Compound & Space group & Method & Reflectance at 450 nm [%] & Reflectance at 550 nm [%] & Reflectance at 633 nm [%] & Reflectance at 650 nm [%] \\
\hline
Y$_6$Ge$_2$As$_3$Te & C2/m & r2SCAN+rVV10 & 33 & 31 & 34 & 34 \\
HfGa & I4$_1$/amd & DFT-r2SCAN & 41 & 41 & 49 & 49 \\